DFT results

Compound, Space group, Case, Functional, Remark, Result
monoclinic Y2O3, C2/m, "(010) surface, ending in Y2O3 over Y2O3", r2SCAN, -, "surface relaxation Δz of the outer Y atoms (relative to the slab center, outward positive) -0.12 Å"
Y₂PtGa, P4/mmm, -, r2SCAN, -, ε2^inter(3 eV) 9.7; ε2^inter(5 eV) 8.4
AlGeSe, R-3m, -, HSE06, -, computed minimum direct band gap 1.34 eV; computed energy gap including spin-orbit interaction 1.23 eV
Sr₂PdO₃(001) covered by Ir(111), -, -, r2SCAN+rVV10, this method failed a lab check: work of separation, ideal work of separation 0.98 J/m²
YZrAs, P4/nmm, -, r2SCAN, -, bulk elastic modulus 96 GPa
CsCuO₂, Cmcm, T = 300 K, r2SCAN, -, median group velocity vg of the heat carriers in the direction of maximum thermal conductivity 5.0 km s⁻¹; median heat-carrier lifetime in the most thermally conductive direction 1.4 ps
Pt6Ga8Ge, R-3, -, r2SCAN, -, "CIE 1976 lightness 80; CIELAB a* (+ red, − green) -4; color parameter b* 4; C* (CIELAB color) 6"
4H-SiC, P63mc, vacancy of Si next to interstitial O, r2SCAN, v_Si–O_i(0) can rearrange into a lower defect; v_Si–O_i can rearrange into a lower defect; v_Si can rearrange into a lower defect, pair binding energy (energy cost of separating the pair) for (v_Si–Oᵢ)⁰ from v_Si⁰ + Oᵢ⁰ 3.20 eV
Ca4RhAg, C2/c, -, r2SCAN, -, partial DOS of Ca 3d states at EF per eV and Ca atom 0.41; partial DOS of Rh 4d states at EF per eV and Rh atom 0.18; partial DOS of Ag 4d states at EF per eV and Ag atom 0.022
hexagonal Li₃P, P6₃/mmc, "Pᵢ, Δμ at the growth limit of lowest defect ΔHf", r2SCAN with HSE06 band edges, further charges may be stable, "formation energy (charge +3, Fermi level at VBM) 0.55 eV; formation energy (charge +1, Fermi level at VBM) 1.38 eV; formation energy (charge 0, Fermi level at VBM) 1.98 eV; formation energy (charge -1, Fermi level at VBM) 2.63 eV"
MgPt2Si2, C2/m, -, SOGGA11, -, E_form -0.75 eV per atom
TmZn₁₂, I4/mmm, -, r2SCAN, -, "electron–phonon coupling constant λ 0.29; share of the total EPC constant due to the three lowest-frequency phonon branches 20 %; Tc (superconducting, no 4f moments) 0.00 K; anisotropic superconducting Tc neglecting 4f magnetic moments 0.00 K; electronic specific heat coefficient γ including electron-phonon enhancement 6.8 mJ/(K² mol of formula units); N(EF) for both spins 0.17 per eV per atom"
BaLaCuSe₄, I4mm, -, r2SCAN, -, electronic density of states near the Fermi level (within about 0.2 eV) 0.263 states/eV per atom
SrLa₂AlO, P4/mmm, -, r2SCAN+rVV10, -, bulk elastic modulus 63 GPa
TbRh₂B₂C, I4/mmm, -, r2SCAN, -, Vzz(Rh) 12.9 ×10²¹ V/m²; asymmetry parameter η of the Rh EFG tensor 0.00; Vzz(B) -1.48 ×10²¹ V/m²; asymmetry parameter η of the B EFG tensor 0.00; size of the B NMR quadrupolar coupling CQ 1.45 MHz; highest B NQR frequency 0.726 MHz
ordered TiGe₁.₅Si₀.₅, Pmma, dilute B_Si, r2SCAN, -, E_sol at the solubility limit 2.07 eV; misfit volume ΔV -8.4 Å³ per solute atom